DFT results

Q: What does r²SCAN give for Ca4InGa (C2/c)?
A: The Ca 3d projected DOS at the Fermi level (states/eV per Ca atom) is 0.31, the In 5s projected DOS at the Fermi level (states/eV per In atom) is 0.008, the In 5p projected DOS at the Fermi level (states/eV per In atom) is 0.63, the Ga 4s projected DOS at the Fermi level (states/eV per Ga atom) is 0.040 and the Ga 4p projected DOS at the Fermi level (states/eV per Ga atom) is 0.88.

Q: What does r²SCAN give for CoNiIrGa intermetallic (F-43m, no. 216)?
A: The Co 3d projected DOS at the Fermi level (states/eV per Co atom) is 0.44, the Ni 3d projected DOS at the Fermi level (states/eV per Ni atom) is 0.73, the Ir 5d projected DOS at the Fermi level (states/eV per Ir atom) is 0.47, the Ga 4s projected DOS at the Fermi level (states/eV per Ga atom) is 0.028 and the Ga 4p projected DOS at the Fermi level (states/eV per Ga atom) is 0.16.

Task: estimate the r²SCAN result for La12Cu5Bi intermetallic (Immm, no. 71).
Answer: La 5d projected DOS at the Fermi level (states/eV per La atom) 0.98, La 4f projected DOS at the Fermi level (states/eV per La atom) 0.096, Cu 3d projected DOS at the Fermi level (states/eV per Cu atom) 0.11, Bi 6s projected DOS at the Fermi level (states/eV per Bi atom) 0.026 and Bi 6p projected DOS at the Fermi level (states/eV per Bi atom) 0.20

Q: What does r2SCAN+rVV10 give for AgCoTe4 (silver cobalt telluride) (C2/m, no. 12)?
A: The Ag 4d projected DOS at the Fermi level (states/eV per Ag atom) is 0.047, the Co 3d projected DOS at the Fermi level (states/eV per Co atom) is 0.40, the Te 5s projected DOS at the Fermi level (states/eV per Te atom) is 0.016 and the Te 5p projected DOS at the Fermi level (states/eV per Te atom) is 0.31.

Task: estimate the r²SCAN result for ZrGa3Al2 intermetallic (Cmmm, no. 65).
Answer: Zr 4d projected DOS at the Fermi level (states/eV per Zr atom) 0.75, Ga 4s projected DOS at the Fermi level (states/eV per Ga atom) 0.089, Ga 4p projected DOS at the Fermi level (states/eV per Ga atom) 0.20 and Al 3p projected DOS at the Fermi level (states/eV per Al atom) 0.22

Q: What does r²SCAN give for Sr5Sn3 (I4/mcm)?
A: The Sr 4d projected DOS at the Fermi level (states/eV per Sr atom) is 0.11, the Sn 5s projected DOS at the Fermi level (states/eV per Sn atom) is 0.002 and the Sn 5p projected DOS at the Fermi level (states/eV per Sn atom) is 0.25.

Q: What does r²SCAN give for La4ZrZn5 (P4/mmm)?
A: The La 5d projected DOS at the Fermi level (states/eV per La atom) is 1.44, the La 4f projected DOS at the Fermi level (states/eV per La atom) is 0.14, the Zr 4d projected DOS at the Fermi level (states/eV per Zr atom) is 0.79 and the Zn 3d projected DOS at the Fermi level (states/eV per Zn atom) is 0.017.

Task: estimate the r²SCAN result for Mg6CoGa2 intermetallic (Imm2, no. 44).
Answer: Co 3d projected DOS at the Fermi level (states/eV per Co atom) 0.60, Ga 4s projected DOS at the Fermi level (states/eV per Ga atom) 0.056 and Ga 4p projected DOS at the Fermi level (states/eV per Ga atom) 0.64

Task: estimate the r²SCAN result for Fe2Pt intermetallic (I4_1/amd, no. 141).
Answer: Fe 3d projected DOS at the Fermi level (states/eV per Fe atom) 0.69 and Pt 5d projected DOS at the Fermi level (states/eV per Pt atom) 0.22

Task: estimate the r²SCAN result for AuSnF (gold tin fluoride) (C2, no. 5).
Answer: Au 5d projected DOS at the Fermi level (states/eV per Au atom) 0.076, Sn 5s projected DOS at the Fermi level (states/eV per Sn atom) 0.039, Sn 5p projected DOS at the Fermi level (states/eV per Sn atom) 0.34 and F 2p projected DOS at the Fermi level (states/eV per F atom) 0.028

Task: estimate the r²SCAN result for Ta2Ni4Zn3 intermetallic (P-3m1, no. 164).
Answer: Ta 5d projected DOS at the Fermi level (states/eV per Ta atom) 1.06, Ni 3d projected DOS at the Fermi level (states/eV per Ni atom) 0.64 and Zn 3d projected DOS at the Fermi level (states/eV per Zn atom) 0.012

Q: What does r²SCAN give for MgAg6Au (P4/mmm)?
A: The Ag 4d projected DOS at the Fermi level (states/eV per Ag atom) is 0.035 and the Au 5d projected DOS at the Fermi level (states/eV per Au atom) is 0.065.